First-principles data

Formula, Space group, Theory, Result
Ca6AsN2I3, C2/m, r²SCAN+rVV10, unit cell volume (24 atoms) 598.1 Å³
AlB2-type ZrB2, P6/mmm, PBEsol, unit cell volume (3 atoms) 30.23 Å³
LiTi3Se6, P-3m1, PBE+D3(BJ), unit cell volume (Z = 1) 193.6 Å³; volume per atom 19.36 Å³
Li2C2O2N8·4H2O, P-1, r²SCAN+rVV10, unit cell volume (Z = 1) 227.5 Å³
hexagonal Pd2Ge, P-62m, PBEsol, unit cell volume 132.5 Å³; number of formula units Z 3
AlInLi2, Pmma, r2SCAN, unit cell volume 142.1 Å³; number of formula units Z 2; volume per atom 17.76 Å³
PdPbK2F6, Fm-3m, r2SCAN, unit cell volume (40 atoms) 740.8 Å³; volume per atom 18.52 Å³
perovskite VMnO3, -, r2SCAN, unit cell volume (20 atoms) 216.6 Å³
Al3MgBa, F222, r2SCAN, unit cell volume (20 atoms) 504.1 Å³
Hf2ZrMoSi2, Fmm2, r²SCAN+SOC, unit cell volume 419.8 Å³; number of formula units Z 4
CoPtGeSi, Pm, PBEsol, unit cell volume 109.6 Å³; number of atoms in the cell 8
Y4CO3, Pm-3m, r2SCAN, unit cell volume 115.8 Å³; number of formula units Z 1; volume per atom 14.48 Å³
PtCo5MoTa, P4/mmm, r²SCAN+rVV10, unit cell volume 97.06 Å³; number of formula units Z 1
Ti3Pb2BaO9, P3m1, MACE-MPA-0 (machine-learned potential), unit cell volume 197.0 Å³; number of atoms in the cell 15; volume per atom 13.13 Å³
TiSiC2, P3m1, PBEsol, unit cell volume (Z = 2) 92.68 Å³; volume per atom 11.58 Å³
GaInTeSe, P2/m, r2SCAN, unit cell volume 309.9 Å³; number of formula units Z 3; volume per atom 25.82 Å³
L12 Cu3Au, Pm-3m, PBEsol, unit cell volume 51.15 Å³; number of formula units Z 1
MgS, P42/mnm, PBEsol+D3, unit cell volume (Z = 4) 183.6 Å³; volume per atom 22.95 Å³
HfZrMo4O16, C2, PBEsol, unit cell volume 562.7 Å³; number of formula units Z 2
Ga2PCl, R-3m, PBE, unit cell volume (hexagonal axes) 248.4 Å³; number of formula units Z 3; volume per atom 20.70 Å³
VCeNa2F8, P2/m, r²SCAN+U, unit cell volume (Z = 1) 161.3 Å³
GaInAg2GeO6, C2, MACE-MPA-0 (machine-learned potential), unit cell volume (Z = 2) 316.4 Å³
LaMnSi, P4/nmm, PBEsol, unit cell volume (Z = 2) 118.4 Å³
K3ScH2F4, C2/m, r²SCAN+rVV10, unit cell volume (Z = 2) 345.8 Å³
In4Rh2Ir, R-3m, r2SCAN, unit cell volume (hexagonal axes) 385.6 Å³; number of formula units Z 3
SiSb4, P2_1/m, r²SCAN+rVV10, unit cell volume 2282 Å³; number of atoms in the cell 80
RuAs3, P-1, r2SCAN, unit cell volume 293.0 Å³; number of formula units Z 4
AuLiK2O2, P4/mmm, r²SCAN+rVV10, unit cell volume (6 atoms) 114.7 Å³; volume per atom 19.11 Å³
RuPtCuAl6, P4mm, MACE-MPA-0 (machine-learned potential), unit cell volume 153.1 Å³; number of atoms in the cell 9; volume per atom 17.01 Å³
ordered GaTe0.5Se0.5, R3m, HSE06+D3, "unit cell volume (hexagonal axes, 12 atoms) 312.7 Å³"
CuAg, P4/mmm, PBEsol, unit cell volume (Z = 1) 28.11 Å³
Pd3FeBi2O8, P-1, r²SCAN+U, unit cell volume 177.0 Å³; number of atoms in the cell 14; volume per atom 12.64 Å³